| Crystal | Symmetry | System | Functional | Electronic heat capacity coefficient γ [mJ/(mol K²)] |
|---|---|---|---|---|
| Ru2CuAl3 | P4/mmm | (101) surface, 11.4 Å film | PBEsol+DMFT | 7.374 |
| TiIrCo4 | F-43m | - | PBEsol+DMFT | 95.22 |